{"formula": "wurtzite AlP", "xc": "PET-OMat-S (machine-learned potential)", "direction-averaged lattice contribution to the thermal conductivity at 300 K [W/m·K]": 80.44, "lattice thermal conductivity perpendicular to the c axis at 300 K [W/m·K]": 82.73, "c-axis phonon thermal conductivity κ_ph at T = 300 K [W/m·K]": 75.86, "mean κ_lat of the monoisotopic crystal at T = 300 K [W/m·K]": 80.44, "lab value": "AlP (sphalerite, F-43m): thermal conductivity = 92 W/(m K) (300 K); AlP (zincblende, F-43m): thermal conductivity = 90 W/(m K) (298 K)"}
{"formula": "wurtzite AlSb", "xc": "PET-OMAD-S (machine-learned potential)", "direction-averaged lattice contribution to the thermal conductivity at 300 K [W/m·K]": 29.89, "lattice thermal conductivity perpendicular to the c axis at 300 K [W/m·K]": 29.36, "c-axis phonon thermal conductivity κ_ph at T = 300 K [W/m·K]": 30.95, "mean κ_lat of the monoisotopic crystal at T = 300 K [W/m·K]": 30.41, "lab value": "AlSb (F-43m): thermal conductivity = 0.6 W/(cm K) (298 K, lattice part), thermal conductivity = 0.57 W/(cm K) (300 K, lattice part), thermal conductivity = 60 W/(m K) (298 K, undoped)"}
{"formula": "NaBiSeTe", "sg": "No. 160", "xc": "r²SCAN", "direction-averaged lattice contribution to the thermal conductivity at 300 K [W/m·K]": 1.117, "lattice thermal conductivity perpendicular to the c axis at 300 K [W/m·K]": 1.346, "c-axis phonon thermal conductivity κ_ph at T = 300 K [W/m·K]": 0.658, "mean κ_lat of the monoisotopic crystal at T = 300 K [W/m·K]": 1.119}
{"formula": "InGa₂Al₃As₆", "sg": "No. 156", "xc": "PET-OMat-S (machine-learned potential)", "direction-averaged lattice contribution to the thermal conductivity at 300 K [W/m·K]": 18.11, "lattice thermal conductivity perpendicular to the c axis at 300 K [W/m·K]": 21.14, "c-axis phonon thermal conductivity κ_ph at T = 300 K [W/m·K]": 12.05, "mean κ_lat of the monoisotopic crystal at T = 300 K [W/m·K]": 18.27}
{"formula": "ordered Cd₀.₂Hg₀.₈Te", "sg": "No. 44", "xc": "r²SCAN", "remark": "doubtful", "direction-averaged lattice contribution to the thermal conductivity at 300 K [W/m·K]": 0.811, "mean κ_lat of the monoisotopic crystal at T = 300 K [W/m·K]": 0.812}
{"formula": "Ga8SbP7", "sg": "F-43m", "xc": "GGA-PBEsol", "remark": "doubtful", "direction-averaged lattice contribution to the thermal conductivity at 300 K [W/m·K]": 31.83, "mean κ_lat of the monoisotopic crystal at T = 300 K [W/m·K]": 33.22}
{"formula": "zinc-blende GaSb", "sg": "F-43m", "case": "+1% biaxial strain in the (001) plane", "xc": "GGA-PBEsol", "direction-averaged lattice contribution to the thermal conductivity at 300 K [W/m·K]": 30.39, "lattice thermal conductivity perpendicular to the c axis at 300 K [W/m·K]": 30.48, "c-axis phonon thermal conductivity κ_ph at T = 300 K [W/m·K]": 30.21, "mean κ_lat of the monoisotopic crystal at T = 300 K [W/m·K]": 31.14, "lab value": "unstrained GaSb (zincblende, F-43m): thermal conductivity = 0.33 W/(cm K), thermal conductivity = 33 W/(m K) (298 K)"}
{"formula": "BiTeCl", "sg": "No. 186", "xc": "PET-MAD-S 1.6+D3(BJ) (machine-learned potential)", "direction-averaged lattice contribution to the thermal conductivity at 300 K [W/m·K]": 2.379, "lattice thermal conductivity perpendicular to the c axis at 300 K [W/m·K]": 3.167, "c-axis phonon thermal conductivity κ_ph at T = 300 K [W/m·K]": 0.802, "mean κ_lat of the monoisotopic crystal at T = 300 K [W/m·K]": 2.389}